We ran r²SCAN+SOC on a neutral Zn vacancy in Ir7Zn (Fm-3m) (32-atom cell, Zn-rich) and found that its formation energy is 1.88 eV. When a neutral missing titanium atom in LiNbO3-type TiZnO3 (R3c) (in the titanium-rich limit) is calculated with r2SCAN, the formation energy is 13.52 eV.